Calculated properties

According to DFT-r2SCAN, Ni12AlSi3 [P4/mmm] has a shear modulus G of 117 GPa, an E-modulus of 301 GPa, a Poisson's ratio σ of 0.28, a ρ_calc of 8.03 g/cc, a bulk modulus of 230 GPa and a universal anisotropy index A^U of 0.38.
According to DFT-r2SCAN, ScPdSn4 [I4/mcm] has a reflectivity for light of wavelength 450 nm of 54 %, a reflectivity for light of wavelength 550 nm of 57 %, a reflectivity for light of wavelength 633 nm of 60 % and a reflectivity for light of wavelength 650 nm of 60 %.
At the DFT-r2SCAN level, Li5USe5 [C2/m] shows an electron effective mass along b of 2.2 m_e, an effective mass m_n* for electrons 17° away from [101] of 6.2 m_e and an effective mass m_n* for electrons 11° away from [10−1] of 21 m_e.
According to DFT-r2SCAN, K2CdPdF6 [Fm-3m] has a main component V_zz of the EFG tensor at F of 10.4 ×10²¹ V/m² and a quadrupole asymmetry parameter for fluorine of 0.00.
At the r2SCAN+U level, HgCdNiF6 [P-31c] shows an unsigned on-site spin magnetic moment (Ni, w/ SOC) of 1.75 μ_B.
At the DFT-r2SCAN level, TaNb2O5 [Pm-3n] shows a ρ_calc of 7.79 g/cc, an energy relative to competing phases of 92 meV atom⁻¹, a crystal binding energy relative to isolated atoms of 7.01 eV/atom and an electronic DOS g(E_F) of 0.23 per eV per atom.
According to r2SCAN shifted to the HSE06 gap, In6TeO12 [R-3] has a refractive index at 589 nm (E ⊥ c) of 2.05 and a RI at 589 nm (along c) of 2.04.
At the DFT-r2SCAN level, Au5Zn2Al2 [C2/m] shows a magnitude of C_Q(Al) of 2.24 MHz and a max. NQR freq. (Al) of 0.668 MHz.
According to DFT-r2SCAN, Ca2Ag2Al [C2/m] has a main component V_zz of the EFG tensor at Al of 1.52 ×10²¹ V/m², a quadrupole asymmetry parameter for aluminum of 0.04, a magnitude of C_Q(Al) of 5.39 MHz and a max. NQR freq. (Al) of 1.62 MHz.
According to r2SCAN+rVV10, a-HfO2-Al2O3-Y2O3-La2O3 (molar ratio 67.5:13.2:9.9:9.3) (remark: a learned potential made the glass; this method failed its lab check; its conductivities tend to be low) has a vibrational thermal conductivity at 600 K in the Allen–Feldman model of 0.931 W/mK.
At the DFT-r2SCAN level, InGaP2(001) contacted by ErAu2 shows an interfacial energy σ of -0.07 J m-2.
According to r2SCAN+U, NaBaCe2(CO3)4F [P63/mmc] has a hull distance of 0.0 meV atom⁻¹ and a ρ_calc of 4.50 g/cc.
At the DFT-r2SCAN level, TiMn3 [C2/m] shows an average atomic basin volume of titanium from Bader analysis of 11.8 Å^3 and an average atomic basin volume of manganese from Bader analysis of 15.1 Å^3.
At the r2SCAN+rVV10 level, Rb3NpSe4 [P2/c] shows an enthalpy of formation of -1.4 eV/atom.
At the DFT-PBEsol level, SrCaIrRh3 [R3m] shows a theoretical band-gap energy of 0.0 eV.
At the r2SCAN with HSE06 band edges level, a Si-on-S antisite defect in Ga2SiS [I-42d] (under the most favorable growth conditions for the defect) shows a ΔE_f(q = -1) with the Fermi energy at the VBM of 2.06 eV and a ΔE_f(q = -2) with the Fermi energy at the VBM of 3.08 eV.
At the DFT-r2SCAN level, HfZr2Ru3 [P-3m1] shows a DOS(E_F) (with SOC) of 0.18 per eV per atom and a spin-orbit-corrected cohesive energy E_coh of 6.69 eV/atom.
According to DFT-HSE06, CaCuO2 [P4/mmm] has a frequency of the lowest Γ-point optical mode (negative values denote imaginary frequencies) of 162.5 cm⁻¹.
At the DFT-r2SCAN level, V5Mo4Au [P4/mmm] shows a worst-axis resistivity scaling figure of merit ρ_0 × λ of 21.2 ×10⁻¹⁶ Ω m² and a transport spin polarisation of -13 %.
At the DFT-PBEsol level, Ga substituting for Fe (site 1 of 6) in Fe11Co [P-6m2] (Ga doping level: 9.09%) shows a unit cell dimension a of 2.462 angstrom, a lattice parameter c of 23.23 angstrom, an average bond length at the dopant site (12 nearest neighbors) of 2.490 angstrom and a ΔV/V (per-atom volumes) of 3.466 %.
At the r2SCAN+rVV10 level, RbNaTl2Cl4 [P2/m] shows a m_h at 7° to [001] of 1.3 m_e, a hole effective mass along the b axis of 2.8 m_e and a hole effective mass at 7° from the normal to the bc plane of 3.2 m_e.
According to DFT-r2SCAN, SrGaSnH [P3m1] has a main component V_zz of the EFG tensor at Sr of 2.57 ×10²¹ V/m², a quadrupole asymmetry parameter for strontium of 0.00, a magnitude of C_Q(Sr) of 19.0 MHz, a max. NQR freq. (Sr) of 3.16 MHz, a main component V_zz of the EFG tensor at Ga of 3.68 ×10²¹ V/m² and a quadrupole asymmetry parameter for gallium of 0.00.
As measured, CuAlSe2 (I-42d) has a band gap of 2.7 eV. According to HISS, chalcopyrite CuAlSe2 (single point on the r2SCAN geometry) has a theoretical band-gap energy of 2.8 eV.
According to DFT-r2SCAN, a-Ge39Te28Sb23Se10 (remark: a learned potential made the glass) has an ε_s of 34.208.
According to r2SCAN+rVV10, Na3Br2Cl [Immm] has an electron effective mass m_n* (density of states) of 0.35 m_e, a conduction-band effective DOS at room temperature of 5.2e+18 cm^-3, an energy separation to the next conduction band of 2.78 eV, a hole effective mass m_h* of 1.9 m_e, a valence-band density-of-states effective mass of 4.2 m_e and an effective valence band density of states (300 K) of 2.1e+20 cm^-3.
According to DFT-r2SCAN, Hf2PdZn2 [P4/mbm] (remark: elastically unstable) has a ρ_calc of 11.5 g/cc.
At the DFT-HSE06 level, cubic antiperovskite Li3OBr shows a theoretical minimum direct energy gap of 5.88 eV and a theoretical band gap with SOC of 5.86 eV.
At the r2SCAN+rVV10 level, RbLi2YBr6 [R3] shows an average electron effective mass of 9.10 m_e.
According to DFT-r2SCAN, Pd3Cu2Au2 [C2/m] has a theoretical band gap with SOC of 0.00 eV.
According to DFT-r2SCAN, Zr6RhSe2 [P-62m] has a reflectivity for light of wavelength 450 nm of 56 %, a reflectivity for light of wavelength 550 nm of 59 %, a reflectivity for light of wavelength 633 nm of 60 % and a reflectivity for light of wavelength 650 nm of 60 %.
At the r2SCAN+U shifted to the HSE06 gap level, NiV2Te2O10 [P-1] shows a 589 nm refractive index for polarization 41° off the c-axis of 2.37, a n(589 nm) at 48° from the a axis of 2.50 and a n(589 nm) at 38° from the b axis of 2.68.
According to r2SCAN+rVV10, MnCPH6Cl3 [P1] has a minimum carbon–hydrogen bond distance d_min of 1.09 angstrom, a minimum phosphorus–hydrogen bond distance d_min of 1.39 angstrom, a minimum hydrogen–chlorine bond distance d_min of 2.47 angstrom and a minimum manganese–chlorine bond distance d_min of 2.49 angstrom.